First-principles data

| Formula | Space group | System | Functional | Remark | Result |
|---|---|---|---|---|---|
| Sc$_8$Sb$_3$PTe$_4$ | R$\bar{3}$m | - | r2SCAN meta-GGA | - | second-order elastic constant C$_{11}$ 125 GPa; second-order elastic constant C$_{12}$ 38.8 GPa; second-order elastic constant C$_{13}$ 48.1 GPa; second-order elastic constant C$_{33}$ 112 GPa; second-order elastic constant C$_{44}$ 53.8 GPa; second-order elastic constant C$_{14}$ -15.5 GPa |
| MgNi | Pm$\bar{3}$m | - | r2SCAN meta-GGA | - | mean atomic volume 13.7 Å³/atom |
| Ti$_6$CrGa$_2$ | P$\bar{6}$2m | - | r2SCAN meta-GGA | - | resistivity × MFP, worst axis 56.9 ×10⁻¹⁶ Ω m² |
| AuSeO3 | P-1 | Cl on O's site, site 2i at 0.39 0.06 0.82 | HSE06 hybrid DFT | - | donor level (+/0) above E$_v$ 1.31 eV; donor level (+/0) below E$_c$ 0.97 eV |
| Ba$_4$Mn$_3$PuO$_{12}$ | C2/m | - | r²SCAN+U | - | per-atom electron population of the occupied Pu(5f) states 4.8; occupied Pu 5f band center relative to the valence band maximum -1.44 eV; per-atom electron population of the occupied O(2p) states 5.0; occupied O 2p band center relative to the valence band maximum -2.89 eV |
| Sc2MgGa2 | P4/mbm | (100) surface, ending in Mg over Ga | r2SCAN meta-GGA | - | WF 3.83 eV |
| AgInBr$_4$ | I$\bar{4}$ | pressure: 3 GPa | PBEsol+D3(BJ) | doubtful: it relaxed to a cell whose proportions differ from the given one's by over 8% | frequency of the lowest Γ-point optical mode (negative values denote imaginary frequencies) 36.38 cm^-1 |
| C$_{12}$H$_{12}$CuN$_2$O$_6$S | C2/c | - | r²SCAN+rVV10 | - | EFG tensor eigenvalue V$_{zz}$ for N -5.64 ×10²¹ V/m²; asymmetry parameter of the electric field gradient at N 0.04; unsigned quadrupole coupling constant (QCC) of N 2.79 MHz; maximum nitrogen nuclear quadrupole resonance (NQR) frequency 2.12 MHz; EFG tensor eigenvalue V$_{zz}$ for Cu -11.9 ×10²¹ V/m²; asymmetry parameter of the electric field gradient at Cu 0.02 |
| Ni$_2$Zn | P$\bar{3}$m1 | - | r2SCAN meta-GGA | - | width of the hyperbolic region 0.00 eV; average interband ε₂ between 800 and 2500 nm 51 |
| LaAl2Si2 | P-3m1 | - | r²SCAN-L | - | mean atomic volume 21.5 Å³/atom |
| Ba4MnGa2S6F4 | Cmce | (001) surface, ending in half a plane of F over Ga, from the bulk band edges | r2SCAN meta-GGA | - | surface ionization energy 5.19 eV |
| Ag$_5$In$_2$Sn$_2$ | P$\bar{1}$ | - | HSE06 hybrid DFT | - | density of states within about 0.2 eV of the Fermi energy 0.262 states/eV per atom |
| WN(10$\bar{1}$0) on a Te(10$\bar{1}$0) substrate | - | - | r²SCAN+rVV10 | - | shortest interfacial contact distance 2.92 Å; interface dipole 0.443 eV |
| Co$_5$Ga$_3$ | Cmmm | - | r2SCAN meta-GGA | - | phonon cut-off frequency ν$_{max}$ 292 cm^-1; mean phonon frequency 196 cm^-1; Θ$_D$ from the first moment of the phonon DOS 376 K; width of the widest forbidden frequency range between phonon bands 0 cm^-1; vibrational energy at 0 K 36.4 meV/atom; c$_V$(298 K) 0.366 J g⁻¹ K⁻¹ |
| Cs$_2$Rb$_4$BiSb | P$\bar{6}$m2 | - | HSE06 hybrid DFT | - | calculated direct gap E$_g$^dir 0.51 eV; bandgap calculated with spin–orbit coupling (SOC) 0.09 eV; calculated SOC-corrected minimum direct gap 0.27 eV |
| ZrCu$_5$Al$_7$ | Imm2 | - | r2SCAN meta-GGA | - | modulus of rigidity 84 GPa; elastic modulus 208 GPa |